Simulation summary

- ordered Hg0.4Zn0.6O (space group Pc): PET-MAD, harmonic, on a structure that the potential relaxed and DFT didn't lowest zone-center optical phonon frequency (MLIP, imaginary shown as negative) 9 1/cm, MLIP highest zone-center phonon frequency without the non-analytical correction 636 1/cm, lowest vibrational wavenumber among modes that double the unit cell (machine-learned force field, negative when imaginary) 4 1/cm, most negative phonon frequency (MLIP, 0 if no imaginary modes) 0 1/cm, upper limit of the phonon spectrum predicted by an ML potential 636 1/cm, mean phonon frequency ⟨ω⟩ (MLIP) 280 1/cm